Simulation summary

- Zr2VAl3 (R-3m): PBEsol+DMFT highest long-lived on-site d-electron moment in the paramagnetic (PM) phase 0.878 μ_B, instantaneous d-shell moment (maximum over sites) 2.115 μ_B
- geikielite (MgTiO3): PBEsol+DMFT highest long-lived on-site d-electron moment in the paramagnetic (PM) phase 0.040 μ_B, instantaneous d-shell moment (maximum over sites) 1.168 μ_B
- La2Mo2C3 (C2/m), +1.5% biaxial strain in the (100) plane: PBEsol+DMFT highest long-lived on-site d-electron moment in the paramagnetic (PM) phase 0.069 μ_B, instantaneous d-shell moment (maximum over sites) 1.737 μ_B, ratio of the quasiparticle effective mass to the band mass 1.057
- W-Fe-Ni compound WFe2Ni (P4/mmm), (001) in-plane biaxial strain of -1.6%: PBEsol+DMFT highest long-lived on-site d-electron moment in the paramagnetic (PM) phase 0.525 μ_B, instantaneous d-shell moment (maximum over sites) 1.820 μ_B, ratio of the quasiparticle effective mass to the band mass 1.716
- tantalum vanadium boride (TaVB4) (Immm): PBEsol+DMFT highest long-lived on-site d-electron moment in the paramagnetic (PM) phase 0.271 μ_B, instantaneous d-shell moment (maximum over sites) 1.817 μ_B, ratio of the quasiparticle effective mass to the band mass 1.222
- Mn4Ir2Co4CuAuAl4 (I-42m): PBEsol+DMFT highest long-lived on-site d-electron moment in the paramagnetic (PM) phase 3.564 μ_B, instantaneous d-shell moment (maximum over sites) 3.719 μ_B
- zinc-blende AlP (F-43m), V substituting for Al, 1 in 27: PBEsol+DMFT highest long-lived on-site d-electron moment in the paramagnetic (PM) phase 2.159 μ_B, instantaneous d-shell moment (maximum over sites) 2.500 μ_B
- sodium molybdenum chloride (NaMoCl6) (R-3), +2% [0001] uniaxial strain: PBEsol+DMFT highest long-lived on-site d-electron moment in the paramagnetic (PM) phase 0.919 μ_B, instantaneous d-shell moment (maximum over sites) 1.816 μ_B, ratio of the quasiparticle effective mass to the band mass 1.797